Formula  Symmetry  Theory  Result
Ga3P2Se  P-3m1  r2SCAN+rVV10  unit-cell volume 260.4 Å³; number of atoms in the cell 12
TiOsRuSi  F-43m, cubic  DFT-PBEsol  unit cell volume 211.7 Å³; number of atoms in the cell 16